According to PBE+D3(BJ), PtSnS₄ in C2/m has a volume of the unit cell (12 atoms) of 245.8 Å³ and a volume per atom of 20.48 Å³.
According to GGA-PBE, aluminum nitride has a conventional cell volume of 42.86 Å³ and a number of formula units Z of 2.
According to r²SCAN, V₁₆ON in Cmmm has a unit cell volume (Z = 2) of 445.8 Å³.
According to GGA-PBE, rock-salt hafnium nitride has a unit-cell volume of 93.24 Å³, a number of atoms in the cell of 8 and a volume per atom of 11.66 Å³.
At the LDA level, GaAlAs₂ in Cm shows a volume of the unit cell of 357.6 Å³ and a number of formula units Z of 4.
According to r2SCAN+rVV10, CCPS in P2₁/c has a unit cell volume of 787.2 Å³, a number of atoms in the cell of 40 and a volume per atom of 19.68 Å³.
At the r2SCAN+U level, strontium chromite in P4/mmm shows a cell volume of 111.4 Å³ and a number of formula units Z of 2.
According to r2SCAN+D3(BJ), AuCuIn2S4 in I-4 has a unit cell volume of 356.3 Å³ and a number of formula units Z of 2.
At the r2SCAN+SOC level, CuSr in R-3m shows a cell volume V (hexagonal axes, Z = 6) of 373.8 Å³.
At the BEEF-vdW level, tetragonal perovskite barium titanate shows a unit-cell volume of 67.80 Å³, a number of atoms in the cell of 5 and a volume per atom of 13.56 Å³.
According to PBE+D3, Li2CdCl4 in Fd-3m has a unit cell volume (Z = 8) of 1209 Å³.
According to N12, Heusler GaMnCo₂ in Fm-3m has a conventional cell volume (Z = 4) of 179.3 Å³ and a volume per atom of 11.21 Å³.
At the GGA-PBEsol level, RuWCN in P63mc shows a unit cell volume (8 atoms) of 82.06 Å³.
According to r²SCAN, PtPd₅As in P4/mmm has a unit-cell volume (Z = 1) of 109.5 Å³ and a volume per atom of 15.64 Å³.
According to PET-OMat-S (machine-learned potential), molybdenum trioxide in P6₃ has a unit-cell volume of 100.3 Å³ and a number of formula units Z of 2.
At the r²SCAN level, Lu₂TlF₇ in Cmmm shows a cell volume V (20 atoms) of 326.8 Å³.